We ran r²SCAN on Y3NiSn3 (C2/m) and found that its unit-cell volume (28 atoms) is 685.4 Å³ and its volume per atom is 24.48 Å³.
We ran SevenNet-l3i5+D3(BJ) (machine-learned potential) on tetragonal BiOBr (P4/nmm) and found that its unit-cell volume is 123.9 Å³ and its number of formula units Z is 2.
When Co2FeSi (Fm-3m) is calculated with r²SCAN, the unit-cell volume (Z = 4) is 175.2 Å³.
We ran r2SCAN+rVV10 on MoIr (P4/mmm) and found that its unit-cell volume is 29.29 Å³, its number of formula units Z is 1 and its volume per atom is 14.65 Å³.
When Co$_7$PdSi$_{16}$ (Fm$\bar{3}$m) is calculated with r²SCAN, the unit-cell volume is 1234 Å³ and the number of atoms in the cell is 96.
When LaScO3 (P3m1) is calculated with GGA-PBEsol, the unit-cell volume is 67.77 Å³ and the number of formula units Z is 1.
We ran r2SCAN+rVV10 on ZnN$_6$ (C2) and found that its unit-cell volume (Z = 4) is 378.8 Å³ and its volume per atom is 13.53 Å³.
We ran r2SCAN+rVV10 on NbSeS2 (P-1) and found that its unit-cell volume (Z = 4) is 328.5 Å³.
When Sc5SbSe5 (C2/m) is calculated with GGA-PBEsol, the unit-cell volume (Z = 2) is 484.9 Å³ and the volume per atom is 22.04 Å³.
When CaMo$_6$Se$_8$ (R$\bar{3}$) is calculated with r²SCAN, the unit-cell volume (hexagonal axes, Z = 3) is 951.3 Å³.
When Hf$_3$CS$_3$ (P2$_1$/m) is calculated with r²SCAN, the unit-cell volume is 246.8 Å³ and the number of atoms in the cell is 14.
When PtAg$_4$ (I4/m) is calculated with HSE, the unit-cell volume (Z = 2) is 170.4 Å³ and the volume per atom is 17.04 Å³.